Simulation summary

GW (G0W0@r²SCAN) gives AgZn2AlSe4 [I-42m] a calculated energy gap of 2.50 eV.

BEEF-vdW predicts that WMo2Cr [F-43m] (-2.25% biaxial strain in the (001) plane, other dimensions held) has a calculated energy gap of 0.00 eV.

HSE12s gives La3NiCu3 [C2/m] a calculated energy gap of 0.00 eV.

HSE gives LiBiW₂O₈ [I4̄, #82] a calculated energy gap of 4.14 eV.